Computed values

| Formula | Space group | Theory | Theoretical smallest direct band-gap energy Eg,dir [eV] | Theoretical band gap with SOC [eV] | Theoretical minimum vertical band gap in the presence of SOC [eV] |
|---|---|---|---|---|---|
| H2 O4 Te1 | No. 14 | HSE | 3.84 | 3.84 | 3.84 |